Calculated properties

Formula  Space group  Functional  Remark  Result
SnHfTa2Se8  C2/m, monoclinic  rVV10  -  formation enthalpy -0.7 eV/atom
CuInS2(101)/AgAlS2(101) interface, coincidence cell 2  -  r2SCAN+rVV10 with HSE06 band edges  this method missed its lab check  valence band offset (film relative to the substrate) 0.83 eV; conduction band offset (film relative to the substrate) -1.18 eV